Calculated properties

With r2SCAN meta-GGA, we obtain for spinel Cr₂CdSe₄ (at T = 300 K) a median free path of the heat carriers of 150 nm, a median phonon group velocity (heat-carrying modes) of 2.2 km/s and a τ_median of heat-conducting phonons of 47 ps. Calculations on sodalite-type Al₆Sr₄O₁₂S (at T = 300 K) with r2SCAN meta-GGA yield a median free path of the heat carriers of 2.7 nm, a median phonon group velocity (heat-carrying modes) of 2.4 km/s and a τ_median of heat-conducting phonons of 1.3 ps. Calculations on fluorite-type Sn₂Pt (space group Fm3̄m) (at T = 600 K) with r2SCAN meta-GGA yield a median free path of the heat carriers of 4.2 nm, a median phonon group velocity (heat-carrying modes) of 1.6 km/s and a τ_median of heat-conducting phonons of 2.7 ps. With r2SCAN meta-GGA, we obtain for Cs2SnGe3O9 (space group P63/m) (at 600 K) a median free path of the heat carriers of 9.9 nm, a median phonon group velocity (heat-carrying modes) of 2.4 km/s and a τ_median of heat-conducting phonons of 4.4 ps. With r2SCAN+rVV10, we obtain for TaS₃ (space group P2₁/m) (at T = 300 K) a median free path of the heat carriers of 110 nm, a median phonon group velocity (heat-carrying modes) of 2.6 km/s and a τ_median of heat-conducting phonons of 36 ps.